Simulation summary

formula  space group  theory  unit cell volume (Z = 2) [Å³]  volume per atom [Å³]
NaPb₂Sn  P4/mmm  r2SCAN+rVV10  221.6  27.70